Calculated properties

compound & symmetry & system & functional & bulk elastic modulus [GPa] \\
\hline
Au1 Pt1 Ti2 & P4/mmm & - & r2SCAN & 176 \\
Sr2TeCl2 & R-3m & on the lattice of Sr2TeBr2 & vdW-DF-cx & 17 \\
Mn4Al3Si & P4/mmm & - & PET-OMat-S (machine-learned potential) & 154 \\
Mg1 N3 Ta2 & P63/mcm & - & r2SCAN & 295 \\